Computed values

Q: What does r2SCAN with spin–orbit coupling give for BaGeSe3 (P21/c)?
A: The r2SCAN band gap with spin-orbit coupling is 1.95 eV.

Q: What does r2SCAN+rVV10 give for non-crystalline Zn28.4In9.8Zr6.2O55.6 (remark: a learned potential made the glass)?
A: The mass per unit volume is 5.937 g/cm^3, the Young's modulus is 104.117 GPa, the mean cationic coordination number ⟨CN⟩ is 4.822, the average bond distance is 2.058 Å and the formation energy E_f is -1.971 eV atom⁻¹.

Task: estimate the r2SCAN result for cubic intermetallic La3Pd6Al2 (Im-3m, cubic).
Answer: magnetic moment per atom 0.12 μ_B/atom

Task: estimate the r2SCAN result for Tb(SO4)F·H2O (P21/c) (remark: without LO-TO splitting).
Answer: ω_max(Γ) 3689 cm-1

Task: estimate the r2SCAN result for orthorhombic yttrium iron carbide YFeC2 (Amm2, orthorhombic).
Answer: electronic DOS at the Fermi energy 0.037 per eV per atom

Task: estimate the HSE06 result for monoclinic VO2F (vanadium dioxyfluoride) (Cc, monoclinic).
Answer: theoretical lowest direct bandgap 3.32 eV

Q: What does HSE06 give for a nearest-neighbor Cl_O–H_i pair in cuprite cuprous oxide?
A: The trap level E_t − E_v (−1/−2) is 1.92 eV and the trap depth E_c − E_t (−1/−2) is 0.11 eV.

Task: estimate the r2SCAN result for rhombohedral intermetallic Y4Zn2GaAl (R-3m, rhombohedral).
Answer: unscreened intraband plasma energy 3.14 eV, lowest unscreened intraband plasma energy over electric-field directions 3.09 eV, lowest plasmon energy 13.26 eV, opaque-surface solar absorptance α_sol 45 %, visible light transmission (VLT) through a 10 nm film 19 % and hyperbolic bandwidth 0.00 eV

Q: What does r2SCAN give for tetragonal palladium platinum indium germanide PdPt4InGe (P4/mmm, tetragonal)?
A: The average net Bader charge per Pd atom is -0.16 e, the average net Bader charge per Pt atom is -0.44 e, the average net Bader charge per In atom is 1.10 e and the average net Bader charge per Ge atom is 0.83 e.

Task: estimate the r2SCAN result for orthorhombic intermetallic Ca5Pd6Ag (Immm, orthorhombic).
Answer: average net Bader charge per Ca atom 1.33 e, average net Bader charge per Pd atom -1.08 e and average net Bader charge per Ag atom -0.19 e

Q: What does r2SCAN+U give for monoclinic lithium manganese vanadium oxide Li4MnV3O8 (C2/m, monoclinic)?
A: The formation energy per atom is -2.39 eV atom⁻¹.

Task: estimate the r2SCAN result for hexagonal intermetallic Hf3Al (P63/mmc, hexagonal).
Answer: Hf 5d PDOS at E_F (states/eV/Hf atom) 0.59 and Al 3p PDOS at E_F (states/eV/Al atom) 0.14

Task: estimate the r2SCANh result for HgCl (I4/mmm).
Answer: highest phonon frequency as q → 0 including the nonanalytic term 289 cm-1

Q: What does HSE06 give for I-42d ZnSnAs2(100) on I-42d MgGeAs2(001) (remark: not checked against measurements)?
A: The valence band offset (ZnSnAs2 relative to MgGeAs2) is 0.28 eV and the conduction band offset (ZnSnAs2 relative to MgGeAs2) is -0.58 eV.

Q: What does r2SCAN give for the Al_Fe defect in tetragonal intermetallic FeGa5 (I4/mcm, tetragonal) (1 out of 8)?
A: The density of electronic states g(E) within roughly 0.4 eV on either side of the Fermi level is 0.393 states/eV per atom, the degree of spin polarisation around E_F is -35.70 % and the highest spin magnetic moment among all atomic sites is 1.906 Bohr magnetons.

Task: estimate the r2SCAN result for cubic Ga6Ba4O12S (I-43m, cubic).
Answer: optical permittivity ε_opt 3.03, ionic part of the relative permittivity 7.68, optical index n 1.74, n_max − n_min 0.000, reflectance R (hν < E_g) 0.073 and electronic polarisability 44.3 Å³ per formula unit